Calculated properties

[DFT-HSE06] NaCaLuF6 [P3, trigonal]: net magnetic moment = 0.0 μB per atom